DFT results

- SnRuSr2O6 (I4/m, tetragonal): DFT (PBE) unit cell volume 264.0 Å³, number of formula units Z 2, volume per atom 13.20 Å³
- InZnAu4Ba (I-4m2, tetragonal): SevenNet-l3i5 (machine-learned potential) unit-cell volume (14 atoms) 310.1 Å³
- CdBeO2 (Pmn21, orthorhombic): HISS+SOC cell volume (Z = 2) 81.18 Å³, volume per atom 10.15 Å³
- Ni12Pt3Mn (P4/mmm, tetragonal): DFT (r2SCAN) unit-cell volume 187.7 Å³, number of formula units Z 1
- Ag3Cs3As2 (R-3m, rhombohedral): DFT (PBEsol) unit cell volume (hexagonal axes) 762.4 Å³, number of formula units Z 3
- LiTaPtHg (F-43m): HSE12s cell volume (16 atoms) 251.6 Å³
- ZnMg3STe3 (R3m, rhombohedral): hybrid DFT (HSE06) volume of the unit cell (hexagonal axes, 24 atoms) 709.6 Å³
- CuPt3Ti4 (Pmmm, orthorhombic): hybrid DFT (HSE06) unit cell volume (Z = 1) 119.5 Å³
- Bi2AgS3Br (P21/m, monoclinic): DFT (PBEsol) cell volume V (14 atoms) 326.1 Å³, volume per atom 23.29 Å³
- TiCaSr3O6 (R-3c, rhombohedral): DFT (r2SCAN) volume of the conventional unit cell (hexagonal axes, Z = 6) 941.2 Å³
- CaZnMg2O4 (Pmm2): DFT (PBEsol) unit cell volume 84.30 Å³, number of formula units Z 1
- FeLiS2 (C2/m, monoclinic): DFT (PBEsol) unit cell volume (8 atoms) 110.0 Å³, volume per atom 13.75 Å³
- GeTiO4 (Cmmm, orthorhombic): rigid-ion Morse (force field) volume of the conventional unit cell (Z = 2) 119.1 Å³
- Al4C2SSe (I-4, tetragonal): MS2 unit cell volume 253.0 Å³, number of formula units Z 2
- PtZrHfSe6 (Cm, monoclinic): r²SCAN+rVV10 cell volume V (18 atoms) 434.4 Å³
- NbTiCN (P3m1, trigonal): PET-OMAD-S (machine-learned potential) unit cell volume (4 atoms) 40.67 Å³
- W2Ta5Ti (I4/mmm, tetragonal): DFT (r2SCAN) volume of the unit cell (16 atoms) 277.3 Å³
- ErPtCu4 (F-43m): DFT (LDA) volume of the conventional unit cell (Z = 4) 323.7 Å³, volume per atom 13.49 Å³
- Zn3MgTe4 (I-42m, tetragonal): hybrid DFT (HSE06) volume of the unit cell 482.6 Å³, number of atoms in the cell 16
- AlN (F-43m): rSCAN unit cell volume 82.99 Å³, number of atoms in the cell 8
- Mo2VTiCu2O12 (P1, triclinic): DFT (r2SCAN) volume of the unit cell 199.8 Å³, number of atoms in the cell 18
- GaPt2CaGe (I4mm, tetragonal): r²SCAN+D3(BJ) unit cell volume (10 atoms) 181.6 Å³
- pyrite-type zinc diselenide: MACE-MPA-0+D3(BJ) (machine-learned potential) unit-cell volume (12 atoms) 251.0 Å³
- Mn4Te3Se (R-3m, rhombohedral): MACE-MPA-0 (machine-learned potential) cell volume (hexagonal axes, 24 atoms) 556.5 Å³
- Zr2ScB6 (R-3m): PET-OMAD-S (machine-learned potential) unit cell volume (hexagonal axes, 27 atoms) 269.6 Å³, volume per atom 9.986 Å³
- Zn4CdSSe4 (R3m, rhombohedral): r²SCAN+rVV10 cell volume V (hexagonal axes, 30 atoms) 686.9 Å³
- CaAs2 (P21/m, monoclinic): hybrid DFT (HSE06) unit cell volume (Z = 2) 138.3 Å³
- Al2Cu2Li (P4/nmm, tetragonal): SevenNet-l3i5 (machine-learned potential) cell volume V 158.5 Å³, number of atoms in the cell 10
- AlInYN3 (I4mm, tetragonal): PET-OMAD-S (machine-learned potential) cell volume V 143.9 Å³, number of formula units Z 2
- Mn2HgCdTe4 (P3m1, trigonal): DFT (PBEsol) (remark: not the ground state) unit cell volume 259.0 Å³, number of formula units Z 1
- Ca2PbS3 (P-3m1): DFT (r2SCAN) volume of the unit cell 146.6 Å³, number of formula units Z 1
- Mn2CaSe3 (P-3m1, trigonal): DFT (r2SCAN) (remark: not the ground state) cell volume (Z = 1) 132.6 Å³